1. CaMgSeS in Amm2, No. 38: HSE06 hybrid DFT (remark: doubtful: the cell and its end members may not have kept one structure) alloy formation enthalpy from the Cmcm parent compounds CaMgS<sub>2</sub> and CaMgSe<sub>2</sub> 18.08 meV per atom